Calculated properties

BiLiSr(101) slab in Pnma, top layer Bi, then 2 Sr, from the bulk band edges | HSE06 | conduction band minimum below the vacuum level: 2.07 eV